Calculated properties

Compound & Space group & Method & Result \\
\hline
monoclinic SnSi2N4 & P21/m & optB88-vdW & unit-cell volume (Z = 2) 175.8 Å³; volume per atom 12.56 Å³ \\
tetragonal Rb2K2SI2 & I4/mmm & r2SCAN+rVV10 & unit-cell volume 638.1 Å³; number of atoms in the cell 14 \\